Computed values

- amorphous Si70C13H12N5 at 2.350 g/cm³: r2SCAN+rVV10 (remark: a learned potential made the glass) p -0.9 GPa